Calculated properties

r2SCAN meta-GGA predicts that half-Heusler MgNiSb has a phonon contribution to the entropy (T = 50 K) of 7.2 J/(mol K), a phonon contribution to the entropy (T = 100 K) of 28.8 J/(mol K), a phonon contribution to the entropy (T = 200 K) of 67.8 J/(mol K), a phonon contribution to the entropy (T = 298 K) of 94.8 J/(mol K), a phonon contribution to the entropy (T = 600 K) of 145.2 J/(mol K) and a phonon contribution to the entropy (T = 1000 K) of 183.0 J/(mol K).
r2SCAN+rVV10 gives the gadolinium scandium bromide GdScBr$_6$ (space group C2) a phonon contribution to the entropy (T = 50 K) of 73.6 J/(mol K), a phonon contribution to the entropy (T = 100 K) of 160.8 J/(mol K), a phonon contribution to the entropy (T = 200 K) of 279.2 J/(mol K), a phonon contribution to the entropy (T = 298 K) of 355.2 J/(mol K), a phonon contribution to the entropy (T = 600 K) of 492.0 J/(mol K) and a phonon contribution to the entropy (T = 1000 K) of 592.8 J/(mol K).
r2SCAN meta-GGA predicts that L12 HfAl$_3$ has a phonon contribution to the entropy (T = 50 K) of 6.4 J/(mol K), a phonon contribution to the entropy (T = 100 K) of 26.4 J/(mol K), a phonon contribution to the entropy (T = 200 K) of 70.8 J/(mol K), a phonon contribution to the entropy (T = 298 K) of 104.4 J/(mol K), a phonon contribution to the entropy (T = 600 K) of 170.0 J/(mol K) and a phonon contribution to the entropy (T = 1000 K) of 220.4 J/(mol K).
r2SCAN meta-GGA gives CaV2O6 (space group C2/c) a phonon contribution to the entropy (T = 50 K) of 20.7 J/(mol K), a phonon contribution to the entropy (T = 100 K) of 56.7 J/(mol K), a phonon contribution to the entropy (T = 200 K) of 129.6 J/(mol K), a phonon contribution to the entropy (T = 298 K) of 189.0 J/(mol K), a phonon contribution to the entropy (T = 600 K) of 318.6 J/(mol K) and a phonon contribution to the entropy (T = 1000 K) of 425.7 J/(mol K). Experiment gives CaV2O6 (C2/m) a standard entropy of 179.1 J/(mol K) (single crystal, 298 K).
r2SCAN meta-GGA gives the rubidium palladium aluminum fluoride RbPdAlF$_6$ (space group Pnma) a phonon contribution to the entropy (T = 50 K) of 32.4 J/(mol K), a phonon contribution to the entropy (T = 100 K) of 82.8 J/(mol K), a phonon contribution to the entropy (T = 200 K) of 171.0 J/(mol K), a phonon contribution to the entropy (T = 298 K) of 240.3 J/(mol K), a phonon contribution to the entropy (T = 600 K) of 381.6 J/(mol K) and a phonon contribution to the entropy (T = 1000 K) of 492.3 J/(mol K).
r2SCAN meta-GGA gives B1 Cs1 O2 (space group R$\bar{3}$c) a phonon contribution to the entropy (T = 50 K) of 21.2 J/(mol K), a phonon contribution to the entropy (T = 100 K) of 46.4 J/(mol K), a phonon contribution to the entropy (T = 200 K) of 80.8 J/(mol K), a phonon contribution to the entropy (T = 298 K) of 105.2 J/(mol K), a phonon contribution to the entropy (T = 600 K) of 158.4 J/(mol K) and a phonon contribution to the entropy (T = 1000 K) of 204.0 J/(mol K). Experiment gives it a standard entropy of 104.4 J/(mol K) (298 K).
r2SCAN+U predicts that the magnesium titanium vanadium oxide MgTi$_2$VO$_6$ (space group R3) has a phonon contribution to the entropy (T = 50 K) of 3 J/(mol K), a phonon contribution to the entropy (T = 100 K) of 23 J/(mol K), a phonon contribution to the entropy (T = 200 K) of 89 J/(mol K), a phonon contribution to the entropy (T = 298 K) of 155 J/(mol K), a phonon contribution to the entropy (T = 600 K) of 303 J/(mol K) and a phonon contribution to the entropy (T = 1000 K) of 424 J/(mol K).
r2SCAN meta-GGA gives Ho2 O5 Si1 (space group P2$_1$/c) a phonon contribution to the entropy (T = 50 K) of 11.2 J/(mol K), a phonon contribution to the entropy (T = 100 K) of 40.8 J/(mol K), a phonon contribution to the entropy (T = 200 K) of 101.6 J/(mol K), a phonon contribution to the entropy (T = 298 K) of 153.6 J/(mol K), a phonon contribution to the entropy (T = 600 K) of 268.0 J/(mol K) and a phonon contribution to the entropy (T = 1000 K) of 363.2 J/(mol K).
r2SCAN+U predicts that the chromium titanium tantalum oxide CrTiTaO$_6$ (space group P4$_2$nm) has a phonon contribution to the entropy (T = 50 K) of 9.0 J/(mol K), a phonon contribution to the entropy (T = 100 K) of 31.5 J/(mol K), a phonon contribution to the entropy (T = 200 K) of 92.7 J/(mol K), a phonon contribution to the entropy (T = 298 K) of 151.2 J/(mol K), a phonon contribution to the entropy (T = 600 K) of 282.6 J/(mol K) and a phonon contribution to the entropy (T = 1000 K) of 391.5 J/(mol K).
r2SCAN meta-GGA predicts that AlVO4 (space group C2/m) has a phonon contribution to the entropy (T = 50 K) of 1.8 J/(mol K), a phonon contribution to the entropy (T = 100 K) of 12.6 J/(mol K), a phonon contribution to the entropy (T = 200 K) of 48.0 J/(mol K), a phonon contribution to the entropy (T = 298 K) of 83.4 J/(mol K), a phonon contribution to the entropy (T = 600 K) of 166.8 J/(mol K) and a phonon contribution to the entropy (T = 1000 K) of 237.6 J/(mol K).
r2SCAN+rVV10 gives Ba2 Mn1 Se2 Te1 (space group Pnma) a phonon contribution to the entropy (T = 50 K) of 43.8 J/(mol K), a phonon contribution to the entropy (T = 100 K) of 112.2 J/(mol K), a phonon contribution to the entropy (T = 200 K) of 203.4 J/(mol K), a phonon contribution to the entropy (T = 298 K) of 260.4 J/(mol K), a phonon contribution to the entropy (T = 600 K) of 363.6 J/(mol K) and a phonon contribution to the entropy (T = 1000 K) of 439.8 J/(mol K).
r2SCAN meta-GGA predicts that the calcium iridium nitride Ca$_7$IrN$_6$ (space group Ibam) has a phonon contribution to the entropy (T = 50 K) of 17 J/(mol K), a phonon contribution to the entropy (T = 100 K) of 74 J/(mol K), a phonon contribution to the entropy (T = 200 K) of 207 J/(mol K), a phonon contribution to the entropy (T = 298 K) of 315 J/(mol K), a phonon contribution to the entropy (T = 600 K) of 536 J/(mol K) and a phonon contribution to the entropy (T = 1000 K) of 708 J/(mol K).